Simulation summary

Calculations on MgTiCoRh (F4̄3m) with r²SCAN yield a formation energy from the elements of -0.5 eV atom⁻¹.